Calculated properties

Ti₂FePd in P4/mmm | r2SCAN | density of states at the Fermi level: 0.64 per eV per atom
Ba2TiSe3S in Immm | r²SCAN+rVV10 | S 3p electron count per atom (filled states): 4.9 | centroid of the occupied S 3p PDOS (EF = 0): -2.80 eV